Computed values

| Formula | Symmetry | Functional | Remark | Result |
|---|---|---|---|---|
| CsSnO6I | P312 | LAK | - | cell volume V (Z = 1) 165.9 Å³ |
| Ge2N2O | Cmc2_1 | r²SCAN | - | unit cell volume (Z = 4) 276.0 Å³ |
| TiNb2Al9 | Fmmm | PET-MAD-S 1.6 (machine-learned potential) | - | unit-cell volume (48 atoms) 753.2 Å³; volume per atom 15.69 Å³ |
| Ag | - | r²SCAN | - | unit-cell volume (4 atoms) 69.21 Å³; volume per atom 17.30 Å³ |
| Sb2VFeO6 | R3 | PET-OMat-S (machine-learned potential) | not the ground state | cell volume (hexagonal axes) 410.0 Å³; number of atoms in the cell 30; volume per atom 13.67 Å³ |
| Sr2CaMoO6 | P2_1/c | r²SCAN | - | volume of the unit cell (20 atoms) 276.0 Å³ |
| MgCd2Se2Te | Imm2 | GGA-PBEsol | - | cell volume V (Z = 2) 354.1 Å³ |
| ZrCu2Ni2In | P-4m2 | PET-OMat-S (machine-learned potential) | - | volume of the conventional unit cell (Z = 2) 171.4 Å³ |